Simulation summary

dielectric-dependent PBE0 run on a-Ba2Y2O5/InP stack (remark: a learned potential made the glass; this method failed its lab check) finished: calculated gate dielectric bandgap = 4.513 eV
dielectric-dependent PBE0 run on a-Sc0.7Zn0.3O1.35/ML WS2 stack (remark: a learned potential made the glass; this method failed its lab check) finished: calculated gate dielectric bandgap = 5.223 eV
dielectric-dependent PBE0 run on a-Al0.5B0.5O0.91N0.39/GaN stack (remark: a learned potential made the glass) finished: calculated gate dielectric bandgap = 6.793 eV